Computed values

According to r2SCAN, Sc2CoP (Amm2) has a second-order elastic constant C11 of 189 GPa, a second-order elastic constant C12 of 85.3 GPa, a second-order elastic constant C13 of 76.3 GPa, a second-order elastic constant C22 of 164 GPa, a second-order elastic constant C23 of 47.7 GPa and a second-order elastic constant C33 of 194 GPa. At the r2SCAN level, YRhTe (F-43m) shows a second-order elastic constant C11 of 178 GPa, a second-order elastic constant C12 of 70.0 GPa and a second-order elastic constant C44 of 45.9 GPa. At the r2SCAN level, CaTi₄(AsO₄)₆ (R-3) shows a second-order elastic constant C15 of 1.1 GPa. According to r2SCAN, Ti₅In₂Ga (I4/mmm) has a second-order elastic constant C11 of 149 GPa, a second-order elastic constant C12 of 109 GPa, a second-order elastic constant C13 of 69.0 GPa, a second-order elastic constant C33 of 166 GPa, a second-order elastic constant C44 of 82.0 GPa and a second-order elastic constant C66 of 95.2 GPa. According to r2SCAN, BaCu₂(PO₄)₂ (P-1) has a second-order elastic constant C45 of -0.1 GPa, a second-order elastic constant C46 of 6.3 GPa and a second-order elastic constant C56 of -2.3 GPa. At the r2SCAN level, Zr₃Fe₈In (R3m) shows a second-order elastic constant C11 of 246 GPa, a second-order elastic constant C12 of 82.1 GPa, a second-order elastic constant C13 of 71.0 GPa, a second-order elastic constant C33 of 248 GPa, a second-order elastic constant C44 of 68.2 GPa and a second-order elastic constant C14 of -13.6 GPa. At the r2SCAN level, Mn₂PdTe₄ (C2/m) shows a second-order elastic constant C11 of 85.5 GPa, a second-order elastic constant C12 of 44.2 GPa, a second-order elastic constant C13 of 37.9 GPa, a second-order elastic constant C22 of 85.6 GPa, a second-order elastic constant C23 of 35.8 GPa and a second-order elastic constant C33 of 88.5 GPa. According to r2SCAN, CaSc₂Ga₄ (Immm) has a second-order elastic constant C44 of 61.0 GPa, a second-order elastic constant C55 of 35.5 GPa and a second-order elastic constant C66 of 61.1 GPa. According to r2SCAN, La₃Ni₂In₄ (C2/m) has a second-order elastic constant C46 of 2.5 GPa. According to r2SCAN, TaMnGaC (P-3m1) has a second-order elastic constant C11 of 327 GPa, a second-order elastic constant C12 of 102 GPa, a second-order elastic constant C13 of 112 GPa, a second-order elastic constant C33 of 297 GPa, a second-order elastic constant C44 of 123 GPa and a second-order elastic constant C14 of -16.5 GPa. According to r²SCAN+rVV10, C₉H₇NO₄Zn (C2/c) has a second-order elastic constant C44 of 11.0 GPa, a second-order elastic constant C55 of 7.3 GPa, a second-order elastic constant C66 of 32.9 GPa, a second-order elastic constant C15 of 6.0 GPa, a second-order elastic constant C25 of -6.2 GPa and a second-order elastic constant C35 of -3.1 GPa. According to r2SCAN, La₈MgAg₂ (C2/m) has a second-order elastic constant C46 of 5.8 GPa. According to r2SCAN, K3AlO3 (C2/m) has a second-order elastic constant C44 of 16.2 GPa, a second-order elastic constant C55 of 34.5 GPa, a second-order elastic constant C66 of 12.8 GPa, a second-order elastic constant C15 of -3.7 GPa, a second-order elastic constant C25 of -2.7 GPa and a second-order elastic constant C35 of 5.7 GPa. At the r2SCAN level, BiCuO3 (P21/c) shows a second-order elastic constant C11 of 77.7 GPa, a second-order elastic constant C12 of 27.2 GPa, a second-order elastic constant C13 of 33.0 GPa, a second-order elastic constant C22 of 105 GPa, a second-order elastic constant C23 of 22.3 GPa and a second-order elastic constant C33 of 88.4 GPa. According to r2SCAN, hafnium digermanide (Fddd) has a second-order elastic constant C11 of 239 GPa, a second-order elastic constant C12 of 34.3 GPa, a second-order elastic constant C13 of 90.0 GPa, a second-order elastic constant C22 of 238 GPa, a second-order elastic constant C23 of 40.9 GPa and a second-order elastic constant C33 of 325 GPa. At the r2SCAN level, Sr2Fe3O3Se2 (Pbam) shows a second-order elastic constant C11 of 119 GPa, a second-order elastic constant C12 of 49.2 GPa, a second-order elastic constant C13 of 92.7 GPa, a second-order elastic constant C22 of 99.5 GPa, a second-order elastic constant C23 of 59.9 GPa and a second-order elastic constant C33 of 192 GPa. At the r²SCAN and HSE06 level, Na₃Eu(CO₃)₃ (Ama2) shows a second-order elastic constant C44 of 33.2 GPa, a second-order elastic constant C55 of 27.3 GPa and a second-order elastic constant C66 of 26.8 GPa. According to r²SCAN+U, K₄Mg₃MnF₁₂ (Im-3m) has a second-order elastic constant C11 of 144 GPa, a second-order elastic constant C12 of 42.1 GPa and a second-order elastic constant C44 of 41.4 GPa. At the r²SCAN+U level, In2VF6 (P21/c) shows a second-order elastic constant C11 of 31.0 GPa, a second-order elastic constant C12 of 3.6 GPa, a second-order elastic constant C13 of 24.3 GPa, a second-order elastic constant C22 of 33.9 GPa, a second-order elastic constant C23 of 14.7 GPa and a second-order elastic constant C33 of 62.3 GPa. At the r2SCAN level, CaAgScS3 (P21/m) shows a second-order elastic constant C44 of 36.2 GPa, a second-order elastic constant C55 of 27.0 GPa, a second-order elastic constant C66 of 33.7 GPa, a second-order elastic constant C15 of -1.9 GPa, a second-order elastic constant C25 of 5.6 GPa and a second-order elastic constant C35 of 13.1 GPa. At the r²SCAN+rVV10 level, La₄PtN₂Te₂ (C2/m) shows a second-order elastic constant C11 of 91.7 GPa, a second-order elastic constant C12 of 41.5 GPa, a second-order elastic constant C13 of 35.5 GPa, a second-order elastic constant C22 of 111 GPa, a second-order elastic constant C23 of 42.4 GPa and a second-order elastic constant C33 of 95.9 GPa. According to r2SCAN, HfZr₂Rh₂CuAl₃ (Amm2) has a second-order elastic constant C11 of 191 GPa, a second-order elastic constant C12 of 131 GPa, a second-order elastic constant C13 of 128 GPa, a second-order elastic constant C22 of 244 GPa, a second-order elastic constant C23 of 93.6 GPa and a second-order elastic constant C33 of 244 GPa. At the r²SCAN+U level, NaMnAs₂O₇ (C2) shows a second-order elastic constant C11 of 190 GPa, a second-order elastic constant C12 of 55.8 GPa, a second-order elastic constant C13 of 79.1 GPa, a second-order elastic constant C22 of 130 GPa, a second-order elastic constant C23 of 79.8 GPa and a second-order elastic constant C33 of 169 GPa. At the r2SCAN level, ScWMo (Imma) shows a second-order elastic constant C44 of 70.6 GPa, a second-order elastic constant C55 of 67.9 GPa and a second-order elastic constant C66 of 51.0 GPa.